Formula; Space group; Theory; Effective density of states in the valence band at room temperature [cm^-3]; Separation of the two highest valence bands in the VBM spin channel [eV]; Splitting between the highest spin-up and highest spin-down valence states [eV]
spodiosite-type Ca₂CrO₄Cl; -; r2SCAN+U; 9.2e+20; 0.00; 1.71
rhombohedral CaNi(SeO₄)₂; #148; r2SCAN+U; 3.7e+20; 0.07; 0.21
UP2S6; P42/m; r2SCAN+rVV10; 1.2e+20; 0.08; 0.92
RbPuGeTe3; P21/m; r2SCAN+rVV10; 1.5e+20; 0.00; 0.40